DFT results

Compound & Space group & Case & Theory & WF [eV] \\
\hline
AlFe$_{8}$(110) surface & I4/mmm, No. 139 & Fe$_{2}$Al termination above 3 Fe & r²SCAN & 4.75 \\
SnFeZnO$_{4}$(001) surface & Imma, No. 74 & Zn termination above 2 O & r²SCAN & 3.41 \\